Computed values

AlSiS (R-3m), at 600 kelvin; r²SCAN+rVV10; 50% thermal conductivity accumulation frequency at 100 nm grain size 119 1/cm; 90% thermal conductivity accumulation frequency at 100 nm grain size 205 1/cm
SrGd2O4(001) (Pnma) covered by PtTe2(0001) (P-3m1); r²SCAN+rVV10 with HSE06 band edges (remark: this method failed a lab check: a barrier's change between two metals on one substrate; 4f levels left out); electron injection barrier 2.96 eV; hole injection barrier 2.13 eV
BaAg2GeS4 (I222); r²SCAN; calculated density 4.81 g/cm^3; ΔE vs. competing phases -35 meV atom⁻¹; cohesive energy E_c 3.87 eV/atom [experiment: BaAg2GeS4 (tetragonal, I-42m): density = 4.898 g/cm³ (calculated from X-ray cell)]
CaLaAl2 (Amm2); r²SCAN; interband part of Im ε(ω) at a photon energy of 3 eV 6.3; interband part of Im ε(ω) at a photon energy of 5 eV 6.9
Zr4GaN2 (P63/mmc); r²SCAN; ΔH_f -1.28 eV/atom
GdV2O4 (Imma); HSE; ΔH_f -2.95 eV/atom
PuIn2 (P6/mmm); r²SCAN (remark: not the ground state; doubtful: it relaxed to a cell whose proportions differ from the given one's by over 8%); ΔH_f -0.45 eV/atom
Li2TlHgF8 (I-4m2); HSE; highest Hg on-site moment magnitude within atom-centered spheres 0.36 Bohr magnetons; highest F on-site moment magnitude within atom-centered spheres 0.15 Bohr magnetons
Ga4TeSeS2 (Cm); HSE06+D3(BJ); lowest q = 0 optical phonon frequency ν_opt (minus sign if imaginary) 60.20 1/cm
K2Ca6Si4O15 (P2/c), Si interstitial; r²SCAN with HSE06 band edges; ZPL (e⁻ capture at q = +4) 4.23 eV; d_FC (electron capture, initial charge state +4) 3.10 eV; mean phonon energy ħω for electron capture at q = +4 19 meV; S (Huang–Rhys, lower bound) for e⁻ capture at q = +4 161.6; classical barrier for nonradiative electron capture in the +4 charge state 0.10 eV; PL band maximum ħω_max for radiative capture of a CBM electron in charge state +4 1.13 eV
Ni2TiSn (P63/mmc); r²SCAN; V_zz(Ni) -1.72 ×10²¹ V/m²; electric field gradient asymmetry η at the nickel nucleus 0.00; absolute value of the nuclear quadrupole coupling constant of nickel 6.75 MHz; highest nuclear quadrupole resonance frequency of nickel 3.38 MHz; V_zz(Ti) -3.78 ×10²¹ V/m²; electric field gradient asymmetry η at the titanium nucleus 0.00
Cu6InGe (P-6m2); r²SCAN; ΔH_f 0.03 eV/atom
BN(110) (F-43m) on a GaS(0001) (P63/mmc) substrate; r²SCAN+rVV10 with HSE06 band edges; valence band discontinuity ΔE_v (positive if higher in BN) -1.84 eV; conduction band discontinuity ΔE_c (positive if higher in BN) 1.67 eV
tetragonal Ru2Si3; r²SCAN+SOC (remark: The undoped crystal's own electrons and holes change the coefficient by 10 μV/K or more up to 10¹⁸ per cm³ at 600 K and up to 10¹⁹ at 900 K, and the second set's often at heavier doping and lower temperature too. Those values hang on the gap, and on giving electrons and holes the same relaxation time. HSE06 gives these bands a gap of 0.87 eV); thermopower S (undoped, a direction, 300 K) 103 μV K⁻¹; thermopower S (undoped, a direction, 600 K) -15 μV K⁻¹; thermopower S (undoped, a direction, 900 K) -66 μV K⁻¹; thermopower S (undoped, c direction, 300 K) 856 μV K⁻¹; thermopower S (undoped, c direction, 600 K) 478 μV K⁻¹; thermopower S (undoped, c direction, 900 K) 347 μV K⁻¹
HfMnSi (P4/nmm); r²SCAN; ΔH_f -0.68 eV/atom
YSi3 (Cmcm); r²SCAN; stiffness coefficient c11 148 GPa; stiffness coefficient c12 55.9 GPa; stiffness coefficient c13 52.7 GPa; stiffness coefficient c22 167 GPa; stiffness coefficient c23 49.1 GPa; stiffness coefficient c33 192 GPa